compound & space group & system & theory & remark & result \\
\hline
scandium orthovanadate & P2/c, no. 13 & electrons & HSE06 with spin–orbit coupling & - & Seebeck coefficient S at T = 300 K and doping concentration 1e+18 cm⁻³ -702 uV/K; Seebeck coefficient S at T = 300 K and doping concentration 1e+19 cm⁻³ -504 uV/K; Seebeck coefficient S at T = 300 K and doping concentration 1e+20 cm⁻³ -309 uV/K; Seebeck coefficient S at T = 300 K and doping concentration 1e+21 cm⁻³ -137 uV/K \\
PtGeSe & Pca2$_1$, no. 29 & holes & r²SCAN with spin–orbit coupling & The undoped crystal's own electrons and holes change the coefficient by 10 μV/K or more up to 10¹⁸ per cm³ at 600 K and up to 10¹⁹ at 900 K, and the second set's often at heavier doping and lower temperature too. Those values, of which some even have their sign reversed, hang on the gap, and on giving electrons and holes the same relaxation time. r2SCAN usually makes a gap too narrow. HSE06 gives these bands a gap of 0.86 eV & Seebeck coefficient S at T = 300 K and doping concentration 1e+18 cm⁻³ 496 uV/K; Seebeck coefficient S at T = 300 K and doping concentration 1e+19 cm⁻³ 310 uV/K; Seebeck coefficient S at T = 300 K and doping concentration 1e+20 cm⁻³ 171 uV/K; Seebeck coefficient S at T = 300 K and doping concentration 1e+21 cm⁻³ 56 uV/K \\
Ga$_2$CaAs$_2$ & P6$_3$/mmc, no. 194 & electrons & r²SCAN with spin–orbit coupling & The undoped crystal's own electrons and holes change the coefficient by 10 μV/K or more up to 10¹⁹ per cm³ at 600 K and up to 10¹⁹ at 900 K, and the second set's often at heavier doping and lower temperature too. Those values hang on the gap, and on giving electrons and holes the same relaxation time. r2SCAN usually makes a gap too narrow. HSE06 gives these bands a gap of 0.47 eV & Seebeck coefficient S at T = 300 K and doping concentration 1e+18 cm⁻³ -404 uV/K; Seebeck coefficient S at T = 300 K and doping concentration 1e+19 cm⁻³ -216 uV/K; Seebeck coefficient S at T = 300 K and doping concentration 1e+20 cm⁻³ -77 uV/K; Seebeck coefficient S at T = 300 K and doping concentration 1e+21 cm⁻³ -48 uV/K \\
zinc metavanadate & P$\bar{1}$, no. 2 & holes & HSE06 with spin–orbit coupling & - & Seebeck coefficient S at T = 300 K and doping concentration 1e+18 cm⁻³ 660 uV/K; Seebeck coefficient S at T = 300 K and doping concentration 1e+19 cm⁻³ 463 uV/K; Seebeck coefficient S at T = 300 K and doping concentration 1e+20 cm⁻³ 272 uV/K; Seebeck coefficient S at T = 300 K and doping concentration 1e+21 cm⁻³ 118 uV/K \\
KLiPO3F·H2O & P21/c & electrons & r²SCAN with spin–orbit coupling & - & Seebeck coefficient S at T = 300 K and doping concentration 1e+18 cm⁻³ -415 uV/K; Seebeck coefficient S at T = 300 K and doping concentration 1e+19 cm⁻³ -223 uV/K; Seebeck coefficient S at T = 300 K and doping concentration 1e+20 cm⁻³ -75 uV/K \\
strontium metaniobate & Pbam, no. 55 & electrons & r²SCAN with spin–orbit coupling & - & Seebeck coefficient S at T = 300 K and doping concentration 1e+18 cm⁻³ -503 uV/K; Seebeck coefficient S at T = 300 K and doping concentration 1e+19 cm⁻³ -307 uV/K; Seebeck coefficient S at T = 300 K and doping concentration 1e+20 cm⁻³ -133 uV/K; Seebeck coefficient S at T = 300 K and doping concentration 1e+21 cm⁻³ -36 uV/K \\
Bi$_2$Ba$_2$S$_5$ & C2/m, no. 12 & electrons & r²SCAN with spin–orbit coupling & The undoped crystal's own electrons and holes change the coefficient by 10 μV/K or more up to 10¹⁸ per cm³ at 900 K, and the second set's often at heavier doping and lower temperature too. Those values hang on the gap, and on giving electrons and holes the same relaxation time. r2SCAN usually makes a gap too narrow. HSE06 gives these bands a gap of 1.28 eV & Seebeck coefficient S at T = 300 K and doping concentration 1e+18 cm⁻³ -465 uV/K; Seebeck coefficient S at T = 300 K and doping concentration 1e+19 cm⁻³ -273 uV/K; Seebeck coefficient S at T = 300 K and doping concentration 1e+20 cm⁻³ -124 uV/K; Seebeck coefficient S at T = 300 K and doping concentration 1e+21 cm⁻³ -60 uV/K \\
gallium orthotantalate & C2/m, no. 12 & holes & HSE06 with spin–orbit coupling & - & Seebeck coefficient S at T = 300 K and doping concentration 1e+18 cm⁻³ 745 uV/K; Seebeck coefficient S at T = 300 K and doping concentration 1e+19 cm⁻³ 547 uV/K; Seebeck coefficient S at T = 300 K and doping concentration 1e+20 cm⁻³ 348 uV/K; Seebeck coefficient S at T = 300 K and doping concentration 1e+21 cm⁻³ 152 uV/K \\
half-Heusler SnNiTh & - & electrons & r²SCAN with spin–orbit coupling & The undoped crystal's own electrons and holes change the coefficient by 10 μV/K or more up to 10¹⁹ per cm³ at 300 K, up to 10²⁰ at 600 K and up to 10²⁰ at 900 K, and the second set's often at heavier doping and lower temperature too. Those values hang on the gap, and on giving electrons and holes the same relaxation time. HSE06 gives these bands a gap of 0.20 eV & Seebeck coefficient S at T = 300 K and doping concentration 1e+18 cm⁻³ -128 uV/K; Seebeck coefficient S at T = 300 K and doping concentration 1e+19 cm⁻³ -332 uV/K; Seebeck coefficient S at T = 300 K and doping concentration 1e+20 cm⁻³ -178 uV/K; Seebeck coefficient S at T = 300 K and doping concentration 1e+21 cm⁻³ -53 uV/K \\
AuCuS$_4$ & P2/c, no. 13 & electrons & HSE06 with spin–orbit coupling & - & Seebeck coefficient S at T = 300 K and doping concentration 1e+18 cm⁻³ -493 uV/K; Seebeck coefficient S at T = 300 K and doping concentration 1e+19 cm⁻³ -312 uV/K; Seebeck coefficient S at T = 300 K and doping concentration 1e+20 cm⁻³ -186 uV/K; Seebeck coefficient S at T = 300 K and doping concentration 1e+21 cm⁻³ -60 uV/K \\
InLaSe$_2$ & Amm2, no. 38 & electrons & HSE06 with spin–orbit coupling & - & Seebeck coefficient S at T = 300 K and doping concentration 1e+18 cm⁻³ -513 uV/K; Seebeck coefficient S at T = 300 K and doping concentration 1e+19 cm⁻³ -319 uV/K; Seebeck coefficient S at T = 300 K and doping concentration 1e+20 cm⁻³ -137 uV/K; Seebeck coefficient S at T = 300 K and doping concentration 1e+21 cm⁻³ -32 uV/K \\
rubidium difluorophosphate & Pnma, no. 62 & electrons & HSE06 with spin–orbit coupling & - & Seebeck coefficient S at T = 300 K and doping concentration 1e+18 cm⁻³ -412 uV/K; Seebeck coefficient S at T = 300 K and doping concentration 1e+19 cm⁻³ -220 uV/K; Seebeck coefficient S at T = 300 K and doping concentration 1e+20 cm⁻³ -72 uV/K \\